Simulation summary

formula & symmetry & method & remark & result \\
\hline
C14H16N2O6Zn & P-1 & r2SCAN+rVV10 & - & C44 9.7 GPa; C55 14.9 GPa; C66 7.9 GPa; C14 7.6 GPa; C15 -11.7 GPa; C16 -10.6 GPa \\
Sr3Ta2O8 & C2/c & r2SCAN & - & C11 129 GPa; C12 80.8 GPa; C13 55.1 GPa; C22 157 GPa; C23 81.3 GPa; C33 162 GPa \\
MgAu3 & Cmcm & r2SCAN & - & C11 169 GPa; C12 109 GPa; C13 98.8 GPa; C22 188 GPa; C23 94.3 GPa; C33 184 GPa \\
SrNi2Sn2 & C2/m & r2SCAN & elastically unstable & C46 -31.8 GPa \\
LaBi2TaO7 & Imma & r2SCAN & - & C11 180 GPa; C12 97.9 GPa; C13 84.3 GPa; C22 348 GPa; C23 128 GPa; C33 229 GPa \\
RbLuS2 & R-3m & r2SCAN+rVV10 & - & C11 100 GPa; C12 25.8 GPa; C13 28.7 GPa; C33 96.3 GPa; C44 32.8 GPa; C14 12.4 GPa \\
KCuHfS3 & Cmcm & r2SCAN & - & C44 12.6 GPa; C55 37.2 GPa; C66 23.6 GPa \\
C10H4I2O3 & P-1 & r2SCAN+rVV10 & - & C45 -1.1 GPa; C46 -1.3 GPa; C56 2.1 GPa \\
Y6Ge2PSe3 & C2/m & r2SCAN & - & C46 -7.0 GPa \\
HfCo6Al5 & Cmmm & r2SCAN & - & C11 337 GPa; C12 57.5 GPa; C13 107 GPa; C22 340 GPa; C23 104 GPa; C33 334 GPa \\
SrCuScSe3 & Cmcm & r2SCAN & - & C44 8.5 GPa; C55 33.9 GPa; C66 43.7 GPa \\
LaRhGe & I4_1md & r2SCAN & - & C11 140 GPa; C12 62.3 GPa; C13 93.7 GPa; C33 161 GPa; C44 17.4 GPa; C66 19.6 GPa \\